Calculated properties

r2SCAN predicts that Sc4CuAl [Cm] has a bulk modulus K of 70 GPa.